DFT (r2SCAN) predicts that Ta4MoC5 (I4/m) has a unit cell volume of 219.6 Å³ and a number of atoms in the cell of 20.

BLYP gives As1 H3 K3 Na3 P2 (R3) a unit cell volume (hexagonal axes, Z = 3) of 915.2 Å³.

SevenNet-l3i5 (machine-learned potential) predicts that Be1 Cd1 Se2 (Pmc21) has a volume of the unit cell (Z = 2) of 184.2 Å³.

DFT-LDA predicts that Mo1 S3 Se1 Ta1 (P3m1) has a unit cell volume of 110.0 Å³ and a number of atoms in the cell of 6.

DFT (PBE) gives Cd1 Pb1 S2 (R3m) a cell volume (hexagonal axes, Z = 3) of 369.5 Å³.

DFT (PBEsol) gives C1 Ge3 Si2 (P3m1) a volume of the conventional unit cell (6 atoms) of 107.2 Å³.

MACE-MPA-0 (machine-learned potential) gives ZrRu3Ge2Si2 (Pm) a unit cell volume (8 atoms) of 120.2 Å³.

PET-MAD-S 1.6 (machine-learned potential) predicts that Ga1 In1 Sn2 (P4/mmm) has a volume of the unit cell of 98.41 Å³ and a number of formula units Z of 1.

PET-MAD-S 1.6 (machine-learned potential) predicts that Al1 Zr2 (P-62m) has a cell volume V (6 atoms) of 128.1 Å³.

revPBE+D3 predicts that wolframite-type MnMoO4 (P2/c) (remark: D3 may have made this false) has a unit cell volume of 133.4 Å³ and a number of formula units Z of 2.

MACE-MPA-0 (machine-learned potential) predicts that Ni2PtMn (Pmmm) has a unit cell volume of 51.65 Å³ and a number of formula units Z of 1.

DFT (r2SCAN) predicts that NbV2O6 (P42/mnm) has a unit cell volume of 189.4 Å³, a number of atoms in the cell of 18 and a volume per atom of 10.52 Å³.

PET-OMAD-S (machine-learned potential) gives ordered Ge1.5Si1.5N4 (P-6) a volume of the unit cell of 159.3 Å³ and a number of atoms in the cell of 14.

DFT (r2SCAN) gives Ag1 F3 Mg1 (Pnma) a unit-cell volume of 238.0 Å³, a number of formula units Z of 4 and a volume per atom of 11.90 Å³.

vdW-DF3-opt2 predicts that Ga3 Ge3 S1 Sb3 Se2 (P31m) has a unit-cell volume (12 atoms) of 318.7 Å³.

DFT (r2SCAN) gives Ga2 Te5 (I4/m) a volume of the conventional unit cell (Z = 2) of 458.4 Å³.